CsLiSO4 (caesium lithium sulphate) (Pnma) | r2SCAN0 | theoretical E_g (direct) 8.34 eV
Mg2SrO3 (Immm) | PBE0 | theoretical E_g (direct) 5.72 eV | density ρ 4.19 g/cm3 | formation energy ΔE_cp relative to the most competing phases 71 meV/atom
V2MnMg3O6 (P2/m) | r2SCAN+U | theoretical E_g (direct) 2.11 eV
BaKOF (R3m) | r2SCAN | theoretical E_g (direct) 4.24 eV
Ti2ICl5 (Amm2) | HSE06 | theoretical E_g (direct) 2.40 eV | theoretical band-gap energy (incl. SOC) 2.36 eV
Sn2NaKO3 (P213) | HSE06 | theoretical E_g (direct) 1.46 eV | theoretical band-gap energy (incl. SOC) 1.32 eV
PdNiTi2Ge2 (Pm) | HSE06 | theoretical E_g (direct) 0.72 eV | theoretical band-gap energy (incl. SOC) 0.56 eV
PbKGeBr5 (C2/c) | r2SCAN+rVV10 | theoretical E_g (direct) 3.08 eV | theoretical band-gap energy (incl. SOC) 2.32 eV
Mg(BF4)2 (magnesium fluoroborate) (C2/m) | HSE06 | theoretical E_g (direct) 10.94 eV
Sc5AgTe8 (F-43m) | r2SCAN+rVV10 | theoretical E_g (direct) 0.98 eV | theoretical band-gap energy (incl. SOC) 0.77 eV
RuSr3NaO6 (R-3c) | r2SCAN | theoretical E_g (direct) 1.63 eV
RbAg2InBr6 (R3) | r2SCAN+rVV10 | theoretical E_g (direct) 1.60 eV